KCa3SbO6 (space group R-3c) | r2SCAN meta-GGA | mean electron effective mass 0.44 electron masses
BiPbF7 (space group P-1) | DFT-LDA | mean electron effective mass 0.93 electron masses